Computed values

Formula & Symmetry & Case & Method & Remark & Result & measured \\
\hline
MgZr$_{3}$N$_{4}$ & No. 139 & - & DFT-r2SCAN & - & plasma energy ħω_p 5.82 eV; RMS Fermi velocity 8.28 ×10⁵ m/s; product of resistivity and mean free path 12.5 ×10⁻¹⁶ Ω m²; minimum plasma frequency 4.13 eV; maximum plasma energy ħω_p 6.50 eV; resistivity–mean free path product along the best axis 10.4 ×10⁻¹⁶ Ω m² & - \\
TiSi (001)/BaMoO$_{4}$ (101) & - & - & r²SCAN+rVV10 & - & minimum distance across the interface d$_{min}$ 2.02 angstrom; interfacial dipole 2.36 eV & - \\
ordered SrSe$_{0.25}$S$_{0.5}$Te$_{0.25}$ & No. 47 & - & DFT-PBEsol & - & harmonic mean of the directional hole effective masses 0.402 mₑ; shear modulus (VRH average) 28.94 GPa; Hill-averaged Young's modulus 71.55 GPa; Poisson's ratio (Hill) 0.236; polycrystalline longitudinal elastic wave velocity v$_{l}$ 4.406 km/s & - \\
RuBi2 & Pnnm & - & SCAN & - & DOS within ~0.2 eV of E$_{F}$ 0.142 states/eV per atom; relative total energy (C2/m phase taken as zero) -60.20 meV atom⁻¹ & - \\
BaCaBiBr & No. 166 & -4.5% uniaxial strain along [1-100] & DFT-r2SCAN & - & harmonic mean of the directional hole effective masses 1.154 mₑ; E$_{strain}$ 7.645 meV atom⁻¹; σ$_{uniaxial}$ (tensile > 0) -1.283 GPa & - \\
AuZrTe$_{2}$ & No. 38 & - & r²SCAN+rVV10 & - & interband ε$_{2}$ averaged over 800–2500 nm 14 & - \\
In2Te2S & Imm2 & holes & r²SCAN+SOC & - & S (600 K, doping 1e+18 cm⁻³) 587 μV/K; S (600 K, doping 1e+19 cm⁻³) 394 μV/K; S (600 K, doping 1e+20 cm⁻³) 227 μV/K; S (600 K, doping 1e+21 cm⁻³) 115 μV/K & - \\
RbZnRhF$_{6}$ & No. 74 & - & r²SCAN+SOC & - & valence-band spin splitting 0.00 meV; VB spin-splitting coefficient α 0.00 eV Å; conduction-band spin splitting 0.00 meV; conduction band spin splitting parameter α$_{c}$ 0.00 eV Å & - \\
KC$_{2}$S$_{2}$ & No. 139 & - & DFT (LDA) & - & E$_{f}$ -0.2 eV/atom & - \\
Sc$_{3}$RhGa$_{3}$Si$_{2}$ & No. 189 & - & DFT-r2SCAN & - & V/N 17 Å³ per atom & - \\
Ba$_{2}$RuH$_{6}$ & No. 225 & - & DFT-HSE06 & - & lowest zone-centre optic mode frequency (negative when imaginary) 100.5 cm^-1 & - \\
SrFe$_{2}$O$_{4}$ & No. 14 & - & r²SCAN+U & - & largest magnetic moment from the spin density integrated over an atomic sphere 3.69 μB; mean spin-splitting energy over the uppermost 1 eV of the occupied bands 0.009 eV; average spin splitting in the lowest 1 eV of unoccupied states 0.004 eV; E(best non-AM order) − E(best AM order) 33 meV per magnetic atom & - \\
CrTiO$_{4}$ & No. 13 & - & r²SCAN+U & - & bulk modulus 240 GPa & - \\
Sr3Ga2GeSi & C2 & Zn substituting for Ge, 1 in 5 & DFT-r2SCAN & - & DOS within ~0.4 eV of E$_{F}$ 0.316 states/eV per atom & - \\
NbVRh$_{2}$ & No. 123 & - & DFT-r2SCAN & - & mean Bader basin volume V$_{Bader}$ of Nb 13.2 Å³; mean Bader basin volume V$_{Bader}$ of V 10.4 Å³; mean Bader basin volume V$_{Bader}$ of Rh 17.7 Å³ & - \\
CuCdSi$_{3}$As$_{5}$ & No. 43 & - & r²SCAN+rVV10 & - & net spin moment 0.0 μ_B/atom & - \\
CaAgAs (10$\bar{1}$0)/cubic GeTe (111) & - & - & r²SCAN+rVV10 & - & separation work 1.25 J m⁻²; minimum distance across the interface d$_{min}$ 2.80 angstrom; interfacial dipole -1.69 eV & - \\
4H-SiC & - & Ti-on-Si substitution & DFT-HSE06 & - & (0/-1) thermodynamic transition level above the valence band edge 3.02 eV; (0/-1) thermodynamic transition level below the conduction band edge 0.12 eV & SiC (4H, P63mc): defect level below the conduction band 0.17 eV (for Ti, acceptor, electron trap, one of two levels), defect level below the conduction band 0.117 eV (single crystal, for Ti, ionized acceptor, hexagonal site) \\
Sr2CO4 & Pnma & - & G0W0 from r²SCAN & - & computed E$_{g}$^QP (G₀W₀) 8.48 eV & - \\
BaPtO2 & Cmcm & - & DFT-r2SCAN & - & pressure derivative of the band gap -145 meV/GPa; computed derivative of the band gap with respect to ln V 8.69 eV; computed rate of change of the minimum vertical gap with the natural logarithm of volume 8.69 eV; bulk modulus B 59.7 GPa & - \\
SnS$_{2}$ & No. 227 & Zn interstitial defect & a hydrogen-like model (on r²SCAN's band mass) & a hydrogen-like estimate & trap depth of the deepest defect level, relative to the nearest band edge 0.17 eV & - \\
CdBeTe2 & Pmc21 & at 300 K & r²SCAN+rVV10 & - & phononic part of the thermal conductivity for heat flow along the crystallographic a axis 8.4 W/m-K; lattice thermal conductivity along the b axis 6.2 W/m-K; c-axis phonon thermal conductivity k$_{ph}$ 6.3 W/m-K & - \\
BP$_{0.25}$N$_{0.75}$ & No. 11 & configurationally random alloy & DFT-HSE06 & The cell didn't keep the structure that is given, since its atoms moved up to 1.9 Å from their sites and it was strained by 19%, so its values are those of a distorted form & computed E$_{g}$^SOC 3.56 eV & - \\
NaPaI$_{4}$ & No. 12 & - & DFT-HSE06 & - & computed smallest direct band-gap energy E$_{g}$,dir 1.00 eV & - \\